Ir3Ni (space group R-3m); DFT (LDA); total spin moment 0.00 μB/formula unit
YSbO2S (space group Pnma); HSE06+D3; magnetic moment per formula unit 0.00 μB
Sc2TiSi (space group I-4); DFT-r2SCAN (remark: the magnetic order is undecided); total magnetic moment per formula unit 0.00 μB
thallium bismuth disulfide (space group R-3m); DFT-r2SCAN; total magnetic moment 0.00 μB per formula unit
hP12-WB2 (space group P63/mmc); DFT-PBEsol; total magnetization 0.00 μB per formula unit
CuThNS (space group R-3m); DFT-r2SCAN; net magnetic moment 0.00 μB per formula unit
cubic monostrontium ruthenate (space group Pm-3m); DFT-PBE; magnetic moment 1.63 μB per formula unit
In2CrZr2S6 (space group C2/m); DFT-r2SCAN; total magnetic moment per formula unit 0.00 μB
Ti2GeO2 (space group Immm); DFT-r2SCAN (remark: the magnetic order is undecided); magnetic moment 0.07 μB per formula unit
SrAlTaO5 (space group C2/c); DFT-HSE06; magnetic moment per formula unit 0.00 μB
Sr6Si2NH (space group R3); DFT-r2SCAN (remark: the magnetic order is undecided); total magnetic moment per formula unit 0.00 μB
Y3Ni13B2 (space group P6/mmm); DFT-r2SCAN; net magnetic moment 0.00 μB/formula unit
AgCuF6 (space group R-3); DFT-PBEsol; total magnetic moment 0.00 μB per formula unit
LaThPbSb (space group P4/nmm); DFT-r2SCAN; net moment 0.00 μB/formula unit
RbAuBr2 (space group I4/mcm); r2SCAN+rVV10; net moment 0.00 μB/formula unit
LiMn4O8 (space group R-3m); DFT-PBEsol (remark: another spin order may be lower); total magnetic moment per formula unit 11.00 μB